Computed values

F₄₈FeIn₈P₇ in P1, #1 | r²SCAN | volume of the conventional unit cell (Z = 1): 979.8 Å³ | volume per atom: 15.31 Å³
Ni₂Ta₃ in I4/mmm, #139 | GGA-PBEsol (remark: doubtful: it relaxed to a cell whose proportions differ from the given one's by over 8%) | volume of the conventional unit cell: 148.2 Å³ | number of atoms in the cell: 10
CuCo6O7 in C2/m | r²SCAN+U | volume of the conventional unit cell: 271.3 Å³ | number of formula units Z: 2
CoFeNi in I4mm, #107 | MACE-MPA-0 (machine-learned potential) | volume of the conventional unit cell: 67.70 Å³ | number of atoms in the cell: 6
Cu₄MnPt₃ in Immm, #71 | r²SCAN | volume of the conventional unit cell (16 atoms): 213.4 Å³
BaZrAg in P4/nmm | r²SCAN | volume of the conventional unit cell: 186.1 Å³ | number of atoms in the cell: 6
Ag₂Au₂BaMg₆ in Amm2, #38 | PET-OMAD-S (machine-learned potential) | volume of the conventional unit cell (Z = 2): 478.2 Å³ | volume per atom: 21.74 Å³
Ca₂NbO₆Y in P2₁/c, #14 | GGA-PBE | volume of the conventional unit cell (20 atoms): 266.6 Å³